compound & symmetry & theory & result \\
\hline
Ac₂PuTe₃ & Immm & r2SCAN+rVV10 & energy above hull (E_hull) 0.0 meV/atom; E_coh 4.81 eV per atom; N(EF) 0.59 per eV per atom; unenhanced Sommerfeld coefficient γ 8.34 mJ/(mol K²); density ρ 8.45 g/cm³; formation energy with SOC -1.614 eV per atom \\
Ba2Zn4SnSi3 & P4mm & r²SCAN & energy above hull (E_hull) 22 meV/atom; E_coh 3.08 eV per atom; N(EF) 0.16 per eV per atom; unenhanced Sommerfeld coefficient γ 3.8 mJ/(mol K²); density ρ 5.64 g/cm³; formation energy with SOC -0.360 eV per atom \\
Ca₆PdAu₅ & Cmmm & r²SCAN & energy above hull (E_hull) 38 meV/atom; E_coh 3.60 eV per atom; N(EF) 0.62 per eV per atom; unenhanced Sommerfeld coefficient γ 17.6 mJ/(mol K²); density ρ 7.98 g/cm³; formation energy with SOC -0.794 eV per atom \\
Nb₄VS₈ & P6₃/mmc & r²SCAN & energy above hull (E_hull) 0.0 meV/atom; E_coh 5.53 eV per atom; N(EF) 0.36 per eV per atom; unenhanced Sommerfeld coefficient γ 11.2 mJ/(mol K²); density ρ 4.76 g/cm³ \\
YZn₄ & I4/mmm & r²SCAN & energy above hull (E_hull) 10 meV/atom; E_coh 2.36 eV per atom; N(EF) 0.47 per eV per atom; unenhanced Sommerfeld coefficient γ 5.55 mJ/(mol K²); density ρ 6.59 g/cm³ \\
Ag₃InGa₂ & Pmmn & r²SCAN & energy above hull (E_hull) 62 meV/atom; E_coh 2.76 eV per atom; N(EF) 0.31 per eV per atom; unenhanced Sommerfeld coefficient γ 4.38 mJ/(mol K²); density ρ 8.77 g/cm³ \\
K₂CdSb₂ & C2/m & r2SCAN+rVV10 & energy above hull (E_hull) 45 meV/atom; E_coh 2.25 eV per atom; N(EF) 0.05 per eV per atom; unenhanced Sommerfeld coefficient γ 0.65 mJ/(mol K²); density ρ 4.38 g/cm³; formation energy with SOC -0.496 eV per atom \\
La₂Mn₂Co₁₅ & R3̄m & r²SCAN & energy above hull (E_hull) 40 meV/atom; E_coh 4.51 eV per atom; N(EF) 0.59 per eV per atom; unenhanced Sommerfeld coefficient γ 26.4 mJ/(mol K²); density ρ 8.27 g/cm³ \\
Y5ScZn4 & Pmmm & r²SCAN & energy above hull (E_hull) 29 meV/atom; E_coh 3.35 eV per atom; N(EF) 0.83 per eV per atom; unenhanced Sommerfeld coefficient γ 19.6 mJ/(mol K²); density ρ 5.18 g/cm³ \\
TaNb₅Ru₄ & C2/m & r²SCAN & energy above hull (E_hull) 24 meV/atom; E_coh 6.82 eV per atom; N(EF) 0.69 per eV per atom; unenhanced Sommerfeld coefficient γ 16.3 mJ/(mol K²); density ρ 10.84 g/cm³; formation energy with SOC -0.293 eV per atom \\
Tm2Fe2Si2C & C2/m & r²SCAN & energy above hull (E_hull) 0.0 meV/atom; N(EF) 0.34 per eV per atom; unenhanced Sommerfeld coefficient γ 5.60 mJ/(mol K²); density ρ 8.19 g/cm³; net non-4f magnetic moment 0.00 μB per formula unit \\
LiPr₄Ge₄ & Pnma & r²SCAN & energy above hull (E_hull) 0.0 meV/atom; N(EF) 0.42 per eV per atom; unenhanced Sommerfeld coefficient γ 8.82 mJ/(mol K²); density ρ 6.16 g/cm³ \\
Sc3Ni2Ga7 & Cmmm & r²SCAN & energy above hull (E_hull) 52 meV/atom; E_coh 4.02 eV per atom; N(EF) 0.45 per eV per atom; unenhanced Sommerfeld coefficient γ 12.6 mJ/(mol K²); density ρ 6.18 g/cm³ \\
BaPd₅Ag₇ & Imm2 & r²SCAN & energy above hull (E_hull) 25 meV/atom; E_coh 3.47 eV per atom; N(EF) 0.30 per eV per atom; unenhanced Sommerfeld coefficient γ 9.2 mJ/(mol K²); density ρ 9.86 g/cm³ \\
Y₃SnS₂ & Immm & r²SCAN & energy above hull (E_hull) 55 meV/atom; E_coh 5.36 eV per atom; N(EF) 0.31 per eV per atom; unenhanced Sommerfeld coefficient γ 4.44 mJ/(mol K²); density ρ 5.12 g/cm³; formation energy with SOC -1.775 eV per atom \\
Ca₂Au₂Sn & C2/c & r²SCAN & energy above hull (E_hull) 30 meV/atom; E_coh 3.65 eV per atom; N(EF) 0.29 per eV per atom; unenhanced Sommerfeld coefficient γ 3.35 mJ/(mol K²); density ρ 8.12 g/cm³; formation energy with SOC -0.806 eV per atom \\